Within r2SCAN, Rb$_2$TeCl$_2$F$_4$ (P$\bar{1}$) is found to have a total spin moment of 0.00 μB per formula unit. Within HSE06, Ni$_3$Zn (Pm$\bar{3}$m) is found to have a total spin moment of 1.51 μB per formula unit. CaHgO2 (P63/mmc) was studied in r2SCAN, where its total spin moment equals 0.00 μB per formula unit. Within r2SCAN+rVV10, NaPrS$_2$ (P4/mmm) (remark: 4f moments left out) is found to have a total spin moment of 0.00 μB per formula unit. Within r2SCAN+rVV10, TlHPO$_3$ (P2$_1$/c) is found to have a total spin moment of 0.00 μB per formula unit. Mn$_4$CoPt$_3$ (Pmmm) was studied in r2SCAN (remark: another spin order may be lower), where its total spin moment equals 18.4 μB per formula unit. K$_2$TiSi$_3$O$_9$ (P6$_3$/m) was studied in r2SCAN, where its total spin moment equals 0.00 μB per formula unit. Within r2SCAN, Ce$_2$Ru$_2$Pb (Cmmm) is found to have a total spin moment of 0.00 μB per formula unit. Within r2SCAN, Nb$_4$SiC$_3$ MAX phase is found to have a total spin moment of 0.00 μB per formula unit. Sr$_2$CaOsO$_6$ (Fm$\bar{3}$m) was studied in PBEsol (remark: another spin order may be lower), where its total spin moment equals 1.60 μB per formula unit. AlCo3Ag (R3m) was studied in PBEsol (remark: another spin order may be lower), where its total spin moment equals 3.87 μB per formula unit. Within r2SCANh, Mg7Hg8NiO16 (C2/m) (remark: the magnetic order is undecided) is found to have a total spin moment of 2.00 μB per formula unit.